DFT results

r2SCAN predicts that Pd4Cu3Ge2 (C2/m, No. 12) has a ΔE_hull of 77 meV/atom, a cohesive energy of 4.25 eV per atom, a DOS at EF of 0.28 per eV per atom, a bare Sommerfeld coefficient of 5.85 mJ/(mol K²) and a mass per unit volume of 10.26 g/cm3.